Computed values

Task: estimate the r²SCAN with HSE06 band edges result for S on N's site in Hf2ON2 (P1) (site 1a at 0.98 0.2 0.92).
Answer: (+/0) charge transition level above the VBM 3.15 eV and (+/0) charge transition level below the CBM 0.02 eV

Q: What does r²SCAN with HSE06 band edges give for a substitutional nitrogen impurity at the oxygen site (N(O)) in Pb₂BO₃Br (P321)?
A: The (+/0) charge transition level above the VBM is 0.48 eV, the (+/0) charge transition level below the CBM is 3.81 eV, the (0/-) charge transition level above the VBM is 1.55 eV and the (0/-) charge transition level below the CBM is 2.74 eV.

Q: What does DFT-HSE06 give for Si on C's site next to interstitial H in 4H-SiC (P63mc)?
A: The (+/-) charge transition level above the VBM is 1.85 eV and the (+/-) charge transition level below the CBM is 1.29 eV.

Task: estimate the r²SCAN with HSE06 band edges result for a substitutional zinc impurity at the indium site (Zn(In)) in cubic InN.
Answer: (0/-) charge transition level above the VBM 0.20 eV and (0/-) charge transition level below the CBM 0.27 eV

Q: What does DFT-HSE06 give for F on Se's site in Ga7Se10 (R32) (site 9d at 0.59 0 0) (remark: further charges may be stable)?
A: The (+/-) charge transition level above the VBM is 1.47 eV and the (+/-) charge transition level below the CBM is 1.09 eV.

Q: What does r²SCAN with HSE06 band edges give for a substitutional lithium impurity at the beryllium site (Li(Be)) in BeTe (F4̄3m)?
A: The (0/-) charge transition level above the VBM is 0.13 eV and the (0/-) charge transition level below the CBM is 2.57 eV.

Q: What does r²SCAN+rVV10 with HSE06 band edges give for F on Se's site in Te2Se (P63mc) (remark: further charges may be stable)?
A: The (+/-) charge transition level above the VBM is 0.77 eV and the (+/-) charge transition level below the CBM is 0.03 eV.

Task: estimate the r²SCAN+rVV10 with HSE06 band edges result for a substitutional silicon impurity at the antimony site (Si(Sb)) in SbOF₃ (P1̄) (site 2i at 0.03 0.03 0.21) (remark: further charges may be stable).
Answer: (0/-) charge transition level above the VBM 2.66 eV and (0/-) charge transition level below the CBM 2.24 eV

Task: estimate the DFT-r2SCAN result for O on N's site next to a vacancy of Ga in wurtzite GaN (P63mc).
Answer: (+/0) charge transition level above the VBM 0.23 eV, (0/-) charge transition level above the VBM 0.99 eV and (-/2-) charge transition level above the VBM 1.36 eV

Task: estimate the DD-RSH-CAM result for an oxygen-site vacancy (V(O)) in TlHCO₂ (Pnna).
Answer: (2+/0) charge transition level above the VBM 3.17 eV, (2+/0) charge transition level below the CBM 2.65 eV, (0/-) charge transition level above the VBM 4.74 eV, (0/-) charge transition level below the CBM 1.08 eV, (-/2-) charge transition level above the VBM 5.09 eV and (-/2-) charge transition level below the CBM 0.73 eV

Q: What does DD-RSH-CAM give for a substitutional magnesium impurity at the yttrium site (Mg(Y)) in pyrochlore Y₂Ge₂O₇ (Fd3̄m) (remark: further charges may be stable)?
A: The (0/-) charge transition level above the VBM is 1.97 eV and the (0/-) charge transition level below the CBM is 4.59 eV.

Task: estimate the DFT-r2SCAN result for a beryllium–oxygen divacancy (V(Be)–V(O)) in bromellite (BeO) (remark: v_Be–v_O(-4) is lower with its parts further apart; v_Be–v_O(-4) may not be converged).
Answer: (2-/4-) charge transition level above the VBM 8.76 eV

Task: estimate the r²SCAN with HSE06 band edges result for a substitutional cerium impurity at the lithium site (Ce(Li)) in trigonal NbLiO₃ (remark: further charges may be stable).
Answer: (3+/2+) charge transition level above the VBM 3.17 eV and (3+/2+) charge transition level below the CBM 1.86 eV

Task: estimate the DFT-HSE06 result for a substitutional germanium dopant complexed with a substitutional sulfur dopant (Ge(C)–S(C)) in C (Fd3̄m).
Answer: (2+/+) charge transition level above the VBM 2.30 eV, (2+/+) charge transition level below the CBM 3.00 eV, (+/0) charge transition level above the VBM 3.38 eV, (+/0) charge transition level below the CBM 1.92 eV, (0/-) charge transition level above the VBM 5.01 eV and (0/-) charge transition level below the CBM 0.30 eV

Task: estimate the DFT-HSE06 result for a substitutional selenium impurity at the iodine site (Se(I)) in RbI₃ (Pnma) (site 4c at 0.13 0.25 0.54) (remark: further charges may be stable).
Answer: (+/-) charge transition level above the VBM 1.15 eV and (+/-) charge transition level below the CBM 1.43 eV

Task: estimate the r²SCAN with HSE06 band edges result for hydrogen at an interstitial site (Hᵢ) in Rh2O3(II)-type Al₂O₃.
Answer: (+/-) charge transition level above the VBM 5.49 eV and (+/-) charge transition level below the CBM 2.00 eV

Task: estimate the r²SCAN with HSE06 band edges result for O on Sb's site in RhSb2 (P21/c) (site 4e at 0.16 0.14 0.83) (remark: further charges may be stable).
Answer: (+/-) charge transition level above the VBM 0.02 eV and (+/-) charge transition level below the CBM 0.10 eV

Task: estimate the DFT-HSE06 result for a substitutional sulfur impurity at the nitrogen site (S(N)) in WN₂ (Fd3̄m) (remark: further charges may be stable).
Answer: (+/0) charge transition level above the VBM 1.38 eV and (+/0) charge transition level below the CBM 0.00 eV

Q: What does DFT-HSE06 give for a substitutional germanium impurity at the boron site (Ge(B)) in B₂O₃-II?
A: The (+/-) charge transition level above the VBM is 4.91 eV and the (+/-) charge transition level below the CBM is 5.73 eV.

Task: estimate the r²SCAN with HSE06 band edges result for N on O's site in Zr3TiO8 (I-42m) (site 8i at 0.22 0.22 0.41).
Answer: (3+/2+) charge transition level above the VBM 1.89 eV and (3+/2+) charge transition level below the CBM 3.24 eV

Task: estimate the DFT-HSE06 result for antisite indium on the tellurium sublattice (In(Te)) in In₆TeO₁₂ (R3̄) (remark: further charges may be stable).
Answer: (0/-) charge transition level above the VBM 0.57 eV, (0/-) charge transition level below the CBM 2.30 eV, (-/2-) charge transition level above the VBM 1.07 eV, (-/2-) charge transition level below the CBM 1.79 eV, (2-/3-) charge transition level above the VBM 1.50 eV and (2-/3-) charge transition level below the CBM 1.37 eV

Task: estimate the r²SCAN with HSE06 band edges result for the aluminum self-interstitial (Alᵢ) in Al₂Ge₂O₇ (C2/c).
Answer: (+/0) charge transition level above the VBM 5.52 eV and (+/0) charge transition level below the CBM 0.10 eV

Task: estimate the DFT-HSE06 result for a substitutional fluorine impurity at the oxygen site (F(O)) in α-PbO2-type GeO₂ (Pbcn).
Answer: (+/0) charge transition level above the VBM 3.96 eV and (+/0) charge transition level below the CBM 0.02 eV

Q: What does DFT-HSE06 give for an oxygen-site vacancy (V(O)) in T-TaYO₄ (I4₁/a) (remark: further charges may be stable)?
A: The (2+/+) charge transition level above the VBM is 3.55 eV, the (2+/+) charge transition level below the CBM is 2.50 eV, the (+/0) charge transition level above the VBM is 4.03 eV and the (+/0) charge transition level below the CBM is 2.02 eV.